First-principles data

We ran MACE-MPA-0 (machine-learned potential) on LaRhGeO (P4/nmm) and found that its cell volume V (Z = 2) is 146.4 Å³ and its volume per atom is 18.29 Å³.